DFT results

crystal; space group; functional; remark; HSE06-calculated average altermagnetic (AM) splitting of opposite-spin bands [eV]
monoclinic Cr2(OH)3Cl3; Cm; a test of r²SCAN+U's magnetic order (no splitting calculated); not an altermagnet; 0.000